DFT results

Compound, Symmetry, Functional, Result
monoclinic Rb6Cd8O11, "C2/c, no. 15", DFT-r2SCAN, volume of the conventional unit cell 1962 Å³; number of formula units Z 4
Sr5As2P6, C2/m, r2SCAN+rVV10, unit cell volume (Z = 2) 680.7 Å³
monoclinic HfZr5N5, "C2/m, no. 12", DFT-PBEsol, cell volume 281.6 Å³; number of atoms in the cell 22
cubic La2InAl, "Fm-3m, no. 225", DFT-r2SCAN, volume of the conventional unit cell 471.4 Å³; number of formula units Z 4
monoclinic RbRu2O5F, "Cm, no. 8", r2SCAN+rVV10, volume of the conventional unit cell 287.6 Å³; number of atoms in the cell 18
hexagonal Zr3PtAl3Ge2, "P-62m, no. 189", DFT-PBEsol, conventional cell volume 155.3 Å³; number of formula units Z 1; volume per atom 17.26 Å³
orthorhombic Mg3SSeTe, "Imm2, no. 44", BLYP+D3(BJ), unit cell volume 318.0 Å³; number of atoms in the cell 12
CaNiSiO4·H2O, Cc, r2SCAN+U, unit cell volume 424.4 Å³; number of atoms in the cell 40
orthorhombic MgCl2, "Pnnm, no. 58", DFT-PBEsol, cell volume V (Z = 2) 128.0 Å³
monoclinic ZrCl4, "P2/c, no. 13", MACE-MPA-0+D3(BJ) (machine-learned potential), unit cell volume 284.3 Å³; number of formula units Z 2
triclinic Ba12Lu22AgScO48, "P1, no. 1", DFT-r2SCAN, cell volume V 1253 Å³; number of atoms in the cell 84
orthorhombic Rb2GeClI2Br, "Immm, no. 71", DFT-r2SCAN, cell volume (14 atoms) 531.7 Å³